Computed values

Calculations on HfRh2Ir (P4/mmm) with r2SCAN meta-GGA yield an EFG asymmetry (Hf) of 0.00, a zz component of the Rh electric-field-gradient tensor in its principal axis system of -3.33 ×10²¹ V/m² and an EFG asymmetry (Rh) of 0.22.